First-principles data

scandium carbodiimide (Sc2(CN2)3) in #167 | a learned potential, harmonic, on a structure that the potential relaxed and DFT didn't | upper-to-lower edge frequency ratio of the lowest phonon band gap (machine-learning potential, 1 if no gap) 1.04 | MLIP zero-point energy E<sub>ZPE</sub> 113.4 meV per atom | S<sub>vib</sub> (298 K, MLIP) 168 J/(mol K)
BaTi<sub>4</sub>Cu<sub>2</sub> in #65 | PET-OMat, harmonic, on a structure that the potential relaxed and DFT didn't | upper-to-lower edge frequency ratio of the lowest phonon band gap (machine-learning potential, 1 if no gap) 1 | MLIP zero-point energy E<sub>ZPE</sub> 30.1 meV per atom | S<sub>vib</sub> (298 K, MLIP) 251.3 J/(mol K)
Al<sub>2</sub>CS in #166 | a learned potential, harmonic, on a structure that the potential relaxed and DFT didn't | upper-to-lower edge frequency ratio of the lowest phonon band gap (machine-learning potential, 1 if no gap) 1.12 | MLIP zero-point energy E<sub>ZPE</sub> 76.1 meV per atom | S<sub>vib</sub> (298 K, MLIP) 61.6 J/(mol K)
HgCd<sub>2</sub>Se<sub>2</sub>S in #36 | a learned potential, harmonic, on a structure that the potential relaxed and DFT didn't | upper-to-lower edge frequency ratio of the lowest phonon band gap (machine-learning potential, 1 if no gap) 1.32 | MLIP zero-point energy E<sub>ZPE</sub> 25.8 meV per atom | S<sub>vib</sub> (298 K, MLIP) 253.2 J/(mol K)
TiNb<sub>3</sub>V<sub>7</sub>Mo in #160 | a learned potential, harmonic, on a structure that the potential relaxed and DFT didn't | upper-to-lower edge frequency ratio of the lowest phonon band gap (machine-learning potential, 1 if no gap) 1 | MLIP zero-point energy E<sub>ZPE</sub> 37.0 meV per atom | S<sub>vib</sub> (298 K, MLIP) 341 J/(mol K)
NiHf2O6 in P321 | PET-MAD, harmonic, on a structure that the potential relaxed and DFT didn't | upper-to-lower edge frequency ratio of the lowest phonon band gap (machine-learning potential, 1 if no gap) 1.07 | MLIP zero-point energy E<sub>ZPE</sub> 70.6 meV per atom | S<sub>vib</sub> (298 K, MLIP) 164.7 J/(mol K)
Y<sub>2</sub>GaSn<sub>5</sub> in #123, element: Y | a learned potential, harmonic, on a structure that the potential relaxed and DFT didn't | upper-to-lower edge frequency ratio of the lowest phonon band gap (machine-learning potential, 1 if no gap) 1 | MLIP zero-point energy E<sub>ZPE</sub> 18.0 meV per atom | S<sub>vib</sub> (298 K, MLIP) 369.6 J/(mol K) | centroid of the Y partial VDOS from a machine-learned force field (MLFF) 104 cm-1 | rms displacement of Y along one axis at 298 K from a machine-learned potential 0.125 angstrom
Al<sub>2</sub>ZrS<sub>5</sub> in #119 | PET-MAD, harmonic, on a structure that the potential relaxed and DFT didn't | upper-to-lower edge frequency ratio of the lowest phonon band gap (machine-learning potential, 1 if no gap) 1 | MLIP zero-point energy E<sub>ZPE</sub> 46.9 meV per atom | S<sub>vib</sub> (298 K, MLIP) 196.8 J/(mol K)
Sc<sub>3</sub>Sb<sub>2</sub>Se in #71 | a learned potential, harmonic, on a structure that the potential relaxed and DFT didn't | upper-to-lower edge frequency ratio of the lowest phonon band gap (machine-learning potential, 1 if no gap) 1 | MLIP zero-point energy E<sub>ZPE</sub> 29.1 meV per atom | S<sub>vib</sub> (298 K, MLIP) 209.4 J/(mol K)
Cu15BeB16PSe31 in P1 | a learned potential, harmonic, on a structure that the potential relaxed and DFT didn't | upper-to-lower edge frequency ratio of the lowest phonon band gap (machine-learning potential, 1 if no gap) 1.06 | MLIP zero-point energy E<sub>ZPE</sub> 52.2 meV per atom | S<sub>vib</sub> (298 K, MLIP) 1651 J/(mol K)
orthorhombic Gd<sub>2</sub>TiO<sub>5</sub> | a learned potential, harmonic, on a structure that the potential relaxed and DFT didn't | upper-to-lower edge frequency ratio of the lowest phonon band gap (machine-learning potential, 1 if no gap) 1.09 | MLIP zero-point energy E<sub>ZPE</sub> 63.9 meV per atom | S<sub>vib</sub> (298 K, MLIP) 162.4 J/(mol K)
Ca<sub>2</sub>FeOsO<sub>6</sub> in #14 | a learned potential, harmonic, on a structure that the potential relaxed and DFT didn't | upper-to-lower edge frequency ratio of the lowest phonon band gap (machine-learning potential, 1 if no gap) 1.1 | MLIP zero-point energy E<sub>ZPE</sub> 63.3 meV per atom | S<sub>vib</sub> (298 K, MLIP) 199 J/(mol K)